Within r2SCAN+rVV10 with HSE06 band edges, a tetragonal BaHBr(001)/tetragonal BaHCl(001) junction is found to have a valence band lineup (BaHBr measured from BaHCl) of 0.506 eV and a conduction band lineup (BaHBr measured from BaHCl) of 0.152 eV.
a cubic PrN(100)/cubic Si(110) junction, fit 4 was studied in r2SCAN+rVV10 with HSE06 band edges (remark: 4f levels left out), where its valence band lineup (PrN measured from Si) equals -0.446 eV and its conduction band lineup (PrN measured from Si) equals -1.14 eV.
an orthorhombic CaSO₄(010)/monoclinic ScTaO₄(010) junction, fit 2 was studied in r2SCAN+rVV10 with HSE06 band edges, where its valence band lineup (CaSO₄ measured from ScTaO₄) equals -0.992 eV and its conduction band lineup (CaSO₄ measured from ScTaO₄) equals 1.43 eV.
Within r2SCAN+rVV10 with HSE06 band edges, an orthorhombic CaNb₂O₄(010)/HfO₂(011) (Pbca) junction is found to have a valence band lineup (CaNb₂O₄ measured from HfO₂) of 4.10 eV and a conduction band lineup (CaNb₂O₄ measured from HfO₂) of 0.18 eV.
a hexagonal MgMoN₂(0001)/tetragonal CuInSe₂(103) junction, fit 2 was studied in r2SCAN+rVV10 with HSE06 band edges, where its valence band lineup (MgMoN₂ measured from CuInSe₂) equals 0.460 eV and its conduction band lineup (MgMoN₂ measured from CuInSe₂) equals 0.997 eV.
a hexagonal CdS(11-20)/monoclinic LaVO₄(001) junction was studied in r2SCAN+rVV10 with HSE06 band edges, where its valence band lineup (CdS measured from LaVO₄) equals 2.13 eV and its conduction band lineup (CdS measured from LaVO₄) equals -0.796 eV.
a tetragonal AgInSe₂(110)/tetragonal AgAlTe₂(110) junction was studied in HSE (remark: not checked against measurements), where its valence band lineup (AgInSe₂ measured from AgAlTe₂) equals -0.38 eV and its conduction band lineup (AgInSe₂ measured from AgAlTe₂) equals -1.46 eV.
Within r2SCAN+rVV10, a tetragonal ZnSnAs₂(101)/tetragonal CdSnP₂(101) junction, fit 3 (remark: not checked against measurements) is found to have a valence band lineup (ZnSnAs₂ measured from CdSnP₂) of 0.40 eV and a conduction band lineup (ZnSnAs₂ measured from CdSnP₂) of -0.16 eV.
Within r2SCAN+rVV10 with HSE06 band edges, a tetragonal SrO₂(001)/orthorhombic ZrO₂(100) junction is found to have a valence band lineup (SrO₂ measured from ZrO₂) of 0.307 eV and a conduction band lineup (SrO₂ measured from ZrO₂) of -0.489 eV.
Within r2SCAN+rVV10 with HSE06 band edges, a tetragonal BaZrN₂(001)/orthorhombic PdSe₂(001) junction is found to have a valence band lineup (BaZrN₂ measured from PdSe₂) of 0.13 eV.
Within r2SCAN+rVV10 with HSE06 band edges, a tetragonal SrTiN₂(001)/cubic ZnS(110) junction, fit 2 is found to have a valence band lineup (SrTiN₂ measured from ZnS) of 1.70 eV and a conduction band lineup (SrTiN₂ measured from ZnS) of 0.217 eV.
P3121 AlPO4(10-10) on Fd-3m C(110), fit 2 was studied in r2SCAN+rVV10 with HSE06 band edges, where its valence band lineup (AlPO₄ measured from C) equals -3.27 eV.